TaIrCu in Imm2 by r2SCAN -> abs(CQ) for Cu 3.06 MHz, highest-frequency Cu NQR line 1.53 MHz
CsNaLaF5 in C2/c by r2SCAN -> abs(CQ) for Na 1.21 MHz, highest-frequency Na NQR line 0.698 MHz, electric field gradient Vzz at La 7.31 ×10²¹ V/m², ηQ(La) 0.42, abs(CQ) for La 36.4 MHz, highest-frequency La NQR line 7.66 MHz
ScNbNi₆ in Pmm2 by r2SCAN -> abs(CQ) for Nb 21.3 MHz, highest-frequency Nb NQR line 3.49 MHz
HfCu2Al5 in I4/mmm by r2SCAN -> abs(CQ) for Cu 5.06 MHz, highest-frequency Cu NQR line 2.53 MHz
Rb₄NaNp₃O₁₂ in I4/mmm by r2SCAN+U -> abs(CQ) for Na 0.203 MHz, highest-frequency Na NQR line 0.102 MHz
HfNbN in P3m1 by r2SCAN -> abs(CQ) for Nb 35.4 MHz, highest-frequency Nb NQR line 5.90 MHz, electric field gradient Vzz at N -0.40 ×10²¹ V/m², ηQ(N) 0.00, abs(CQ) for N 0.197 MHz, highest-frequency N NQR line 0.148 MHz
Y3Mg3CuAuGa in P-6 by r2SCAN -> abs(CQ) for Ga 10.5 MHz, highest-frequency Ga NQR line 5.25 MHz
CaMgGe in Pnma by r2SCAN -> abs(CQ) for Mg 2.42 MHz, highest-frequency Mg NQR line 0.714 MHz, electric field gradient Vzz at Ge 5.13 ×10²¹ V/m², ηQ(Ge) 0.16, abs(CQ) for Ge 24.3 MHz, highest-frequency Ge NQR line 4.04 MHz
LaNi in Cmcm by r2SCAN -> abs(CQ) for Ni 15.0 MHz, highest-frequency Ni NQR line 7.54 MHz
Rb₂CaCdP₂ in Ibam by r2SCAN+rVV10 -> abs(CQ) for Ca 2.71 MHz, highest-frequency Ca NQR line 0.579 MHz, electric field gradient Vzz at Cd -3.21 ×10²¹ V/m², ηQ(Cd) 0.78, electric field gradient Vzz at P -5.32 ×10²¹ V/m², ηQ(P) 0.60
ScPd₆Sb₂ in C2/m by r2SCAN -> abs(CQ) for Sb 75.6 MHz, highest-frequency Sb NQR line 20.0 MHz
C20H30Li2N2O12 in P-1 by r2SCAN+rVV10 -> abs(CQ) for N 4.38 MHz, highest-frequency N NQR line 3.69 MHz
Ti₂NiZn in P4/mmm by r2SCAN -> abs(CQ) for Ni 0.490 MHz, highest-frequency Ni NQR line 0.245 MHz, electric field gradient Vzz at Zn -0.02 ×10²¹ V/m²
NbCoAl in P6̄2m by r2SCAN -> abs(CQ) for Al 5.25 MHz, highest-frequency Al NQR line 1.58 MHz
La₂CrO₆ in C2/c by r2SCAN -> abs(CQ) for Cr 5.22 MHz, highest-frequency Cr NQR line 2.75 MHz
tetragonal Lu₂Ge₂O₇ by r2SCAN -> abs(CQ) for Ge 39.0 MHz, highest-frequency Ge NQR line 6.39 MHz
CaCoGa₃ in I4mm by r2SCAN -> abs(CQ) for Co 26.0 MHz, highest-frequency Co NQR line 5.56 MHz
Cs4InSbCl12 in P4/mmm by r2SCAN+rVV10 -> abs(CQ) for In 23.2 MHz, highest-frequency In NQR line 3.87 MHz, electric field gradient Vzz at Sb -1.09 ×10²¹ V/m², ηQ(Sb) 0.00, abs(CQ) for Sb 14.4 MHz, highest-frequency Sb NQR line 4.31 MHz
Sc₃Ni₂Al in Fd3̄m by r2SCAN -> abs(CQ) for Ni 2.88 MHz, highest-frequency Ni NQR line 1.44 MHz, electric field gradient Vzz at Al -1.61 ×10²¹ V/m², ηQ(Al) 0.00, abs(CQ) for Al 5.69 MHz, highest-frequency Al NQR line 1.71 MHz
Ba₅ZnI₄ in I4/m by r2SCAN+rVV10 -> abs(CQ) for I 44.4 MHz, highest-frequency I NQR line 12.1 MHz
Na2BaGeTe4 in I-42m by r2SCAN+rVV10 -> abs(CQ) for Ba 31.4 MHz, highest-frequency Ba NQR line 15.7 MHz, electric field gradient Vzz at Ge 0.94 ×10²¹ V/m², ηQ(Ge) 0.00, abs(CQ) for Ge 4.46 MHz, highest-frequency Ge NQR line 0.743 MHz
SrZn₄Ga₃ in P4/mmm by r2SCAN -> abs(CQ) for Zn 4.77 MHz, highest-frequency Zn NQR line 1.38 MHz
BaCa₂Ag₆ in P6/mmm by r2SCAN -> abs(CQ) for Ca 0.392 MHz, highest-frequency Ca NQR line 0.084 MHz, electric field gradient Vzz at Ag 7.55 ×10²¹ V/m², ηQ(Ag) 0.71
ScNiPtGa in P-6m2 by r2SCAN -> abs(CQ) for Ga 40.3 MHz, highest-frequency Ga NQR line 20.2 MHz
Hf3Ti3CoAs2 in P-62m by r2SCAN -> abs(CQ) for Ti 12.0 MHz, highest-frequency Ti NQR line 2.48 MHz, electric field gradient Vzz at Co 7.65 ×10²¹ V/m², ηQ(Co) 0.00, abs(CQ) for Co 77.7 MHz, highest-frequency Co NQR line 16.6 MHz
TiNiRhIn in I4̄m2 by r2SCAN -> abs(CQ) for Ni 16.3 MHz, highest-frequency Ni NQR line 8.17 MHz, electric field gradient Vzz at Rh -4.61 ×10²¹ V/m², ηQ(Rh) 0.00, electric field gradient Vzz at In 1.60 ×10²¹ V/m², ηQ(In) 0.00
ZrPdPt₂ in P4/mmm by r2SCAN -> abs(CQ) for Pd 109 MHz, highest-frequency Pd NQR line 32.7 MHz
LaNi₂B₂ in C2/c by r2SCAN -> abs(CQ) for Ni 13.0 MHz, highest-frequency Ni NQR line 7.24 MHz, electric field gradient Vzz at B 0.89 ×10²¹ V/m², ηQ(B) 0.59, abs(CQ) for B 0.870 MHz, highest-frequency B NQR line 0.459 MHz
LiBi(CO₃)₂ in R3̄ by r2SCAN -> abs(CQ) for O 7.11 MHz, highest-frequency O NQR line 1.91 MHz
Sc₈PTe₃S₃ in R3̄m by r2SCAN -> abs(CQ) for S 1.32 MHz, highest-frequency S NQR line 0.699 MHz
Eu₂H₃I in P3̄m1 by r2SCAN -> abs(CQ) for I 196 MHz, highest-frequency I NQR line 58.7 MHz
Sr₂Mn(OH)₆ in P2₁/c by r2SCAN+U -> abs(CQ) for Mn 39.6 MHz, highest-frequency Mn NQR line 11.0 MHz